Calculated properties

| crystal | space group | theory | remark | total spin moment [μB/formula unit] |
|---|---|---|---|---|
| CuSe3Br | #53 | r2SCAN+rVV10 | - | 0.00 |
| Hg3Co3B4O12 | R3 | r2SCAN | another spin order may be lower | 2.99 |
| K2SO4 | #62 | r2SCAN+rVV10 | - | 0.00 |
| ScVO3 | #161 | HSE06 | another spin order may be lower | 2.0 |